compound & symmetry & case & functional & remark & theoretical E$_{gap}$ [eV] & experimental value \\
\hline
defect chalcopyrite CdAl2Te4 & I-4 & - & HSE06 & - & 2.58 & - \\
AgScMoO$_5$ & Pca2$_1$ & - & r²SCAN & - & 2.10 & - \\
MgMnO$_3$ ilmenite & - & - & HSE06 & - & 4.22 & - \\
LuAg$_{16}$Ga$_7$Al$_8$S$_{32}$ & I$\bar{4}$ & - & r2SCANh & - & 2.75 & - \\
HfZrSnS$_6$ & R$\bar{3}$ & - & HSE06+D3(BJ) & - & 1.36 & - \\
PbO$_2$ & Pnnm & at 1.5 gigapascals & r²SCAN & doubtful: the gap is so narrow that the bands may be crossed or inverted & 0.08 & PbO2 (β, P42/mnm) at ambient pressure: optical gap = 1.7 eV \\
NaNO & P2$_1$/c & - & HSE06 & - & 4.90 & - \\
MoPt$_7$ & P$\bar{6}$m2 & - & HSE06 & - & 0.00 & - \\
Ca3Mg & Pm-3m & - & r²SCAN & - & 0.00 & - \\
Y$_6$As$_2$Te$_3$Se & C2/m & - & HSE06 & - & 0.00 & - \\
half-Heusler YbPtSb & - & - & HSE06 & - & 0.00 & - \\
SrCaMgAs2 & Cmc21 & - & TASK & - & 2.01 & - \\